Computed values

Calculations on GeSbTe (space group Pnna) with r2SCAN with spin–orbit coupling yield a SOC-corrected r2SCAN band gap of 0.75 eV.

With r2SCAN+rVV10, we obtain for a fcc Al(100)/orthorhombic BaZnF4(010) stack (remark: this method failed a lab check: work of separation) a W_sep of 0.351 J m-2.

Calculations on the 2D heterostructure SnSe2/HfNBr with r2SCAN+rVV10 yield an interface binding energy of 12.96 meV/Å², an interfacial distance of 3.566 Å and an interface dipole potential step of 0.054 eV.

Calculations on antifluorite K2O (space group Fm-3m) with SevenNet-0 (machine-learned potential) yield a speed of sound (longitudinal, polycrystalline) of 4.467 km/s, an isotropic aggregate VS of 2.511 km/s and a Debye temperature ΘD from the average sound velocity of 294.3 K.